Computed values

| Formula | Space group | Functional | Result |
|---|---|---|---|
| monoclinic PaLi2Rb2Se4 | C2/m | r²SCAN+rVV10 | E_hull 0.0 meV per atom; cohesive energy (E_coh) 4.09 eV/atom; density ρ 4.89 g/cm³; heat of formation with spin-orbit effects included -1.585 eV/atom |
| ZnMnF4 | C2/c | r²SCAN+U | E_hull 50 meV per atom; density ρ 4.68 g/cm³ |